Compound; Space group; Theory; Remark; Result
URb2Cs3O6; #12; r2SCAN; -; "mean-field critical temperature 119 K; TCW 119 K; width of the magnon spectrum 574 meV"
Zn4Rh5V; #123; r2SCAN; -; "mean-field critical temperature 299 K; TCW 299 K; width of the magnon spectrum 252 meV"
Ta2FeSr3O9; #12; r2SCAN+U; -; "mean-field critical temperature 6.2 K; TCW -7.9 K"
Cs3LiHg2F9; P-3m1; r2SCAN; -; "mean-field critical temperature 287 K; TCW 262 K; width of the magnon spectrum 1190 meV"
BiTi2Zr; #63; r2SCAN; The state that began with all its spins parallel has moments of quite other sizes, and lies 26 meV per spin above this order in r2SCAN, which is far less than in the model. So its spins don't follow the model, and none of these values can be relied on; "mean-field critical temperature 438 K; TCW -411 K; spin-wave velocity along the fastest direction 64 km s⁻¹"
PtMgSr2O6; #148; r2SCAN; -; "mean-field critical temperature 176 K; TCW 176 K; width of the magnon spectrum 103 meV"
PdBF5; #85; r2SCAN; -; "mean-field critical temperature 595 K; TCW -594 K; width of the magnon spectrum 154 meV; spin-wave velocity along the fastest direction 96 km s⁻¹; magnon velocity (minimum) 14 km s⁻¹"
MnRb2Te2; #72; r2SCAN; -; "mean-field critical temperature 443 K; TCW -460 K; width of the magnon spectrum 46 meV; spin-wave velocity along the fastest direction 24 km s⁻¹"
ZnRh3Sr4; #25; r2SCAN; -; "mean-field critical temperature 178 K; TCW 177 K; width of the magnon spectrum 674 meV"
C14H10CoN6O4; #9; r2SCAN+rVV10; -; "mean-field critical temperature 44 K; TCW -44 K; width of the magnon spectrum 7.5 meV; spin-wave velocity along the fastest direction 5.1 km s⁻¹; magnon velocity (minimum) 0.58 km s⁻¹"
Rh2Ca2O7; #227; r2SCAN; -; "mean-field critical temperature 301 K; TCW 301 K; width of the magnon spectrum 118 meV"
MoInCa2O6; #12; r2SCAN+U; -; "mean-field critical temperature 14 K; TCW -14 K"